Calculations on monoclinic KUSe4 (space group C2/m) with r²SCAN+rVV10 yield a mean surface energy of the equilibrium shape of 0.41 J/m², a share of the equilibrium shape on its main form of face of 32 %, a flatness of the equilibrium shape of 1.15, an elongation of the equilibrium shape of 1.41, a sphericity of the equilibrium shape of 0.87 and a formation energy of a 5 nm particle of -1.091 eV per atom.